DFT results

monoclinic SnY4Sb2Se in P2/m was studied in r²SCAN+rVV10, where its nearest neighbours (Y–Se) equals 3.01 Å, its nearest neighbours (Y–Sn) equals 3.02 Å and its nearest neighbours (Y–Sb) equals 3.06 Å. Ra2MnPaO6 in I4/mmm was studied in r²SCAN+U, where its nearest neighbours (Mn–O) equals 1.95 Å, its nearest neighbours (Pa–O) equals 2.10 Å and its nearest neighbours (Ra–O) equals 2.95 Å. cubic Dy4Sb3 in I-43d was studied in r²SCAN+rVV10, where its nearest neighbours (Dy–Sb) equals 3.05 Å. Within r²SCAN+U+rVV10, monoclinic MnKCsCl4 in P2_1/m is found to have a nearest neighbours (Mn–Cl) of 2.33 Å, a nearest neighbours (K–Cl) of 3.15 Å and a nearest neighbours (Cs–Cl) of 3.36 Å.